Simulation summary

Within r2SCAN, harmonic, orthorhombic Na2GeO3 (space group No. 36) is found to have an ω_upper/ω_lower of the lowest phonon gap (r2SCAN, 1 if none) of 1.08, a ZPVE (r²SCAN) of 62.8 meV atom⁻¹ and a phonon entropy at 298 K calculated with r2SCAN of 127.8 J/(mol K).